Simulation summary

Crystal; Symmetry; Theory; Result
BiCoSnO5; C2/c, No. 15; r2SCAN+U; separation of the two highest valence bands in the VBM spin channel 0.00 eV
GdHoCu2O2S2; P4mm, No. 99; r²SCAN; separation of the two highest valence bands in the VBM spin channel 0.00 eV
Na2Bi2PaSe6; C2/m; r2SCAN+rVV10; "separation of the two highest valence bands in the VBM spin channel 1.38 eV; E_VBM − E_VBM(opposite spin) 1.38 eV"
CsTiSe2; C2/c, No. 15; r2SCAN+rVV10; separation of the two highest valence bands in the VBM spin channel 0.00 eV